DFT (r2SCAN) run on Ti5NbIn2 (I4/mmm, tetragonal) finished: average Bader volume of Ti = 14.1 Å^3, average Bader volume of Nb = 24.8 Å^3, average Bader volume of In = 25.7 Å^3
PET-MAD-S 1.6 (machine-learned potential) run on Cu3Ge (tricopper germanide) (Pm-3m, cubic) finished: volume per atom = 12.4 Å³/atom